crystal & space group & functional & result & measured \\
\hline
MgZnSn₂O₆ & R3, No. 146 & r²SCAN, quasi-harmonic to first order & mean linear thermal expansion at 300 K by r2SCAN 8.0 10⁻⁶/K; mean linear thermal expansion from 300 to 1000 K by r2SCAN 9.5 10⁻⁶/K; mean Grüneisen parameter at 300 K by r2SCAN 1.35; thermal pressure coefficient at 300 K by r2SCAN 3.76 MPa/K & - \\
Zn2SiO4 & I-42d & r²SCAN, quasi-harmonic to first order & mean linear thermal expansion at 300 K by r2SCAN 2.3 10⁻⁶/K; mean linear thermal expansion from 300 to 1000 K by r2SCAN 3.7 10⁻⁶/K; mean Grüneisen parameter at 300 K by r2SCAN 0.39; thermal pressure coefficient at 300 K by r2SCAN 1.00 MPa/K & Zn2SiO4 (R-3): linear thermal expansion coefficient 3.2 10⁻⁶/K (ceramic, 293 to 1273 K); Zn2SiO4 (willemite, R-3): Grüneisen parameter 0.52 (high-temperature limit, thermal expansion) \\
Ni₂SbTe & P6̄m2, No. 187 & r²SCAN, quasi-harmonic to first order & mean linear thermal expansion at 300 K by r2SCAN 14.55 10⁻⁶/K; thermal pressure coefficient at 300 K by r2SCAN 4.81 MPa/K; thermal expansion along a at 300 K by r2SCAN 14.3 10⁻⁶/K; thermal expansion along b at 300 K by r2SCAN 14.3 10⁻⁶/K; thermal expansion along c at 300 K by r2SCAN 15.0 10⁻⁶/K & - \\
ZnInGaO₄ (indium gallium zinc oxide) & R3m, No. 160 & r²SCAN, quasi-harmonic to first order & mean linear thermal expansion at 300 K by r2SCAN 5.8 10⁻⁶/K; mean linear thermal expansion from 300 to 1000 K by r2SCAN 7.3 10⁻⁶/K; mean Grüneisen parameter at 300 K by r2SCAN 1.11; thermal pressure coefficient at 300 K by r2SCAN 3.07 MPa/K & - \\